{"formula": "CsCl-type LuHg", "sg": "Pm-3m", "xc": "GGA-PBEsol", "unit cell volume [Å³]": 46.39, "number of formula units Z": 1}
{"formula": "monoclinic Rh₃NiB₂", "sg": "C2/m", "xc": "r2SCAN+rVV10", "unit cell volume [Å³]": 268.3, "number of atoms in the cell": 24}
{"formula": "Ag2SrGeCl6", "sg": "R3", "xc": "r2SCAN+rVV10+SOC", "unit cell volume (hexagonal axes) [Å³]": 776.2, "number of formula units Z": 3}
{"formula": "cubic Mn₂FeGe", "sg": "F4̄3m", "xc": "r²SCAN", "remark": "doubtful", "unit cell volume (Z = 4) [Å³]": 201.6, "volume per atom [Å³]": 12.60}
{"formula": "Ru6BSi2", "sg": "P-62m", "xc": "SOGGA", "unit cell volume [Å³]": 108.8, "number of formula units Z": 1}
{"formula": "tetragonal SrIrPdGaSn", "sg": "P4/nmm", "xc": "r²SCAN", "unit cell volume (Z = 2) [Å³]": 212.4}
{"formula": "Cd5Se2Te3", "sg": "R3m", "xc": "GGA-PBE", "unit cell volume (hexagonal axes) [Å³]": 1015, "number of formula units Z": 3, "volume per atom [Å³]": 33.83}
{"formula": "cubic Li₇In", "sg": "Fm3̄m", "xc": "r²SCAN", "unit cell volume [Å³]": 612.8, "number of formula units Z": 4, "volume per atom [Å³]": 19.15}
{"formula": "orthorhombic Li₂Cu₂O₃", "sg": "Cmcm", "xc": "r²SCAN", "unit cell volume [Å³]": 273.0, "number of atoms in the cell": 28, "volume per atom [Å³]": 9.750}
{"formula": "Sc2BeB3", "sg": "P6/mmm", "xc": "r²SCAN", "unit cell volume [Å³]": 131.2, "number of atoms in the cell": 12, "volume per atom [Å³]": 10.93}
{"formula": "trigonal CaCu₂Te₂", "sg": "P3̄m1", "xc": "GGA-PBEsol", "unit cell volume (5 atoms) [Å³]": 115.1}
{"formula": "LaSc3H4I8", "sg": "Imm2", "xc": "r2SCAN+D3(BJ)", "unit cell volume (32 atoms) [Å³]": 811.1}
{"formula": "orthorhombic HfZr₂N₄", "sg": "Pnma", "xc": "r2SCANh", "unit cell volume [Å³]": 333.8, "number of atoms in the cell": 28}
{"formula": "orthorhombic Si₃CSn₂", "sg": "Imm2", "xc": "r²SCAN", "unit cell volume (Z = 2) [Å³]": 247.7}
{"formula": "Mo2ReIr2B3", "sg": "R3m", "xc": "r²SCAN", "unit cell volume (hexagonal axes, 24 atoms) [Å³]": 295.7}
{"formula": "tetragonal La₂Sb", "sg": "I4/mmm", "xc": "MACE-MPA-0 (machine-learned potential)", "unit cell volume [Å³]": 394.3, "number of formula units Z": 4}
{"formula": "Dy2S2Te", "sg": "I4/mmm", "xc": "PET-OMat-S (machine-learned potential)", "unit cell volume (Z = 2) [Å³]": 272.3}
{"formula": "ZrAuAl", "sg": "Pnma", "xc": "r²SCAN", "unit cell volume (12 atoms) [Å³]": 220.8, "volume per atom [Å³]": 18.40}
{"formula": "hexagonal Mo₂In₂C", "sg": "P6₃/mmc", "xc": "PET-OMAD-S (machine-learned potential)", "unit cell volume [Å³]": 163.1, "number of atoms in the cell": 10}
{"formula": "cubic Pt₆In₂N", "sg": "Fm3̄m", "xc": "HISS", "unit cell volume (Z = 4) [Å³]": 552.4}
{"formula": "cubic Cs₂ThI₆", "sg": "Fm3̄m", "xc": "MS-B86bl", "unit cell volume [Å³]": 2136, "number of atoms in the cell": 36}
{"formula": "WMoSe2Te2", "sg": "P-6m2", "xc": "rev-vdW-DF2", "unit cell volume [Å³]": 137.3, "number of formula units Z": 1}
{"formula": "AlTe", "sg": "P63/mmc", "xc": "HSE06+D3", "unit cell volume (Z = 4) [Å³]": 235.8}
{"formula": "hexagonal CoPtNi", "sg": "P6̄m2", "xc": "MACE-MPA-0 (machine-learned potential)", "unit cell volume (3 atoms) [Å³]": 38.27, "volume per atom [Å³]": 12.76}